Simulation summary

Compound  Space group  System  Functional  Result
C18H12ClN2O2Rh  P-1  -  r2SCAN+rVV10  average Bader charge of N -1.34 e; average Bader charge of H 0.08 e; average Bader charge of Rh 0.60 e; average Bader charge of C 0.23 e; average Bader charge of O -1.20 e; average Bader charge of Cl -0.63 e
stannite SnCdCu2Te4  -  [001] axis strained uniaxially by +0.8%  r²SCAN  mean atomic volume 30.3 Å^3/atom